Na3AlS3 [P21/c] | DFT-HSE06 | calculated electronic band gap 4.23 eV
Ru4La3P4 [Immm, #71], ruthenium-99 Mössbauer spectra | DFT-r2SCAN | ⟨δ⟩ relative to Ru metal -0.32 mm/s
ReZr2 [P42/mnm, #136] | DFT-r2SCAN | partial DOS of Zr 4d states at E_F per eV and Zr atom 0.82 | partial DOS of Re 5d states at E_F per eV and Re atom 0.64
monolayer TiS3 on Tl(0001) | r²SCAN+rVV10 | work of adhesion W_adh for rigid separation 0.568 J m-2 | interlayer distance 3.065 angstrom | work function Φ of the contact 3.606 eV | VL shift on addition of the two-dimensional layer 1.318 eV